crystal  space group  theory  heat of formation [eV per atom]
monoclinic NiAu2Zn2  C2/m  r²SCAN  -0.1